SrRh<sub>2</sub>SiGe in I4mm by r²SCAN → unit-cell volume 186.4 Å³, number of formula units Z 2
Sr<sub>2</sub>BiF<sub>2</sub> in I4/mmm by PBEsol → unit-cell volume (10 atoms) 232.0 Å³